Simulation summary

Compound	Symmetry	Functional	Remark	Result
Li₂UF₇	R3m, No. 160	r2SCAN meta-GGA	-	unit-cell volume (hexagonal axes) 594.6 Å³; number of formula units Z 3; volume per atom 19.82 Å³
ordered Mg₀.₂₅Hg₀.₂₅Zn₀.₅Te	P3m1, No. 156	MACE-MPA-0+D3(BJ) (machine-learned potential)	-	unit cell volume 251.0 Å³; number of atoms in the cell 8; volume per atom 31.37 Å³
IrCuAl	F-43m	r2SCAN meta-GGA	-	volume of the unit cell (12 atoms) 180.4 Å³; volume per atom 15.04 Å³
ScTiRh2	P4/mmm	PET-OMat-S (machine-learned potential)	-	unit cell volume (4 atoms) 64.09 Å³; volume per atom 16.02 Å³
TiRhCoGa	F-43m	DFT (PBEsol)	not the ground state	cell volume (Z = 4) 207.8 Å³
PbTaNO₂	Imma, No. 74	r2SCAN meta-GGA	-	unit cell volume 268.5 Å³; number of formula units Z 4
WTiC₂	R3̄m, No. 166	PET-OMAD-S (machine-learned potential)	-	volume of the unit cell (hexagonal axes, Z = 3) 120.3 Å³
HgCd	R-3m	MACE-MPA-0 (machine-learned potential)	-	cell volume V (hexagonal axes, 6 atoms) 148.9 Å³; volume per atom 24.82 Å³
Ca₂Y₂AgAuTe₆	Amm2, No. 38	r2SCAN+D3(BJ)-ATM	-	unit cell volume (Z = 2) 698.0 Å³
Si₂GeO₆	C222, No. 21	MACE-MPA-0 (machine-learned potential)	-	conventional cell volume (Z = 2) 267.0 Å³; volume per atom 14.83 Å³
Ca₃Ag₄Si₃	Cm, No. 8	r2SCAN meta-GGA	-	unit cell volume (Z = 8) 1623 Å³
Hg2STe	P3m1	DFT (PBE)	-	conventional cell volume 128.7 Å³; number of formula units Z 1